Simulation summary

Task: estimate the r2SCAN meta-GGA result for Ba2Zn2Si [C2/m, monoclinic].
Answer: hull distance 49 meV/atom, crystal binding energy relative to isolated atoms 2.66 eV atom⁻¹, DOS(E_F) 0.55 per eV per atom, γ_band 6.50 mJ/(mol K²) and density 4.72 g cm⁻³

Task: estimate the r2SCAN meta-GGA result for ScTaB4 [Immm].
Answer: hull distance 0.0 meV/atom, crystal binding energy relative to isolated atoms 7.07 eV atom⁻¹, DOS(E_F) 0.11 per eV per atom, γ_band 1.62 mJ/(mol K²), density 7.96 g cm⁻³ and formation energy with SOC -0.946 eV atom⁻¹

Task: estimate the r2SCAN meta-GGA result for Zr5InSi3 [P63/mcm, hexagonal].
Answer: hull distance 201 meV/atom, crystal binding energy relative to isolated atoms 5.62 eV atom⁻¹, DOS(E_F) 0.83 per eV per atom, γ_band 17.46 mJ/(mol K²) and density 6.29 g cm⁻³

Q: What does r2SCAN meta-GGA give for GdPd5As [P4/mmm]?
A: The hull distance is 0.0 meV/atom, the crystal binding energy relative to isolated atoms is 4.60 eV atom⁻¹, the DOS(E_F) is 0.36 per eV per atom, the γ_band is 5.88 mJ/(mol K²) and the density is 10.61 g cm⁻³.

Q: What does r2SCAN meta-GGA give for MgHf2C [P63/mmc]?
A: The hull distance is 45 meV/atom, the crystal binding energy relative to isolated atoms is 6.05 eV atom⁻¹, the DOS(E_F) is 0.53 per eV per atom, the γ_band is 4.96 mJ/(mol K²), the density is 8.96 g cm⁻³ and the formation energy with SOC is -0.541 eV atom⁻¹.

Q: What does r2SCAN meta-GGA give for VNi7Sb2As2 [I4/mmm, tetragonal]?
A: The hull distance is 90 meV/atom, the crystal binding energy relative to isolated atoms is 4.20 eV atom⁻¹, the DOS(E_F) is 0.58 per eV per atom, the γ_band is 16.3 mJ/(mol K²), the density is 7.84 g cm⁻³ and the formation energy with SOC is -0.188 eV atom⁻¹.

Q: What does r2SCAN meta-GGA give for Nb5GaSn2 [I4/mcm, tetragonal]?
A: The hull distance is 0.0 meV/atom, the crystal binding energy relative to isolated atoms is 5.50 eV atom⁻¹, the DOS(E_F) is 0.55 per eV per atom, the γ_band is 10.40 mJ/(mol K²), the density is 8.73 g cm⁻³ and the formation energy with SOC is -0.312 eV atom⁻¹.

Q: What does r2SCAN meta-GGA give for Sc2VCo3 [P63/mmc, hexagonal]?
A: The hull distance is 57 meV/atom, the crystal binding energy relative to isolated atoms is 4.69 eV atom⁻¹, the DOS(E_F) is 0.80 per eV per atom, the γ_band is 11.34 mJ/(mol K²) and the density is 6.38 g cm⁻³.

Q: What does r2SCAN meta-GGA give for Y3InN [Pm-3m, cubic]?
A: The mean coefficient of linear thermal expansion at T = 300 K is 8.667 ppm/°C, the Gruneisen gamma at 300 K is 1.388, the C_p at 300 K is 117.10 J/(mol K) and the entropy at 298.15 K is 163.15 J/(mol K).

Q: What does r2SCAN meta-GGA give for SrNiP [P63/mmc, hexagonal]?
A: The hull distance is 53 meV/atom, the crystal binding energy relative to isolated atoms is 4.23 eV atom⁻¹, the DOS(E_F) is 0.68 per eV per atom, the γ_band is 4.80 mJ/(mol K²) and the density is 4.95 g cm⁻³.

Task: estimate the r2SCAN meta-GGA result for La2SiO4(CO3) [P-1, triclinic].
Answer: S_vib(50 K) 15 J/(mol K), S_vib(100 K) 56 J/(mol K), S_vib(200 K) 139 J/(mol K), S_vib(298 K) 206 J/(mol K), S_vib(600 K) 355 J/(mol K) and S_vib(1000 K) 483 J/(mol K)

Task: estimate the PBEsol+DMFT result for VS2 [P42/mnm] (+1.12% shear strain between [001] and [110]).
Answer: electronic specific heat coefficient 9.372 mJ/(mol K²)